Simulation summary

Sc2Ti2O7 (space group C2/m) by r²SCAN => crystal density 3.44 g/cm³, E_hull (compound itself excluded from the hull) 10 meV per atom, cohesive energy per atom 6.94 eV/atom
Fe2Be (space group I4/mcm) by r²SCAN => crystal density 6.55 g/cm³, E_hull (compound itself excluded from the hull) 57 meV per atom, cohesive energy per atom 4.44 eV/atom, DOS at EF 0.50 per eV per atom
glassy Al31La7.2Hf4.2O40.8N16.7 by r2SCAN+rVV10 (remark: a learned potential made the glass) => mass per unit volume 4.626 g/cm³, Young modulus 134.346 GPa, average coordination number of the cations 4.829, mean bond length ⟨d⟩ 2.036 Å, ΔE_form -2.760 eV/atom
Mg3BiSb (space group P3m1) by r²SCAN => crystal density 4.96 g/cm³, E_hull (compound itself excluded from the hull) 16 meV per atom, cohesive energy per atom 2.40 eV/atom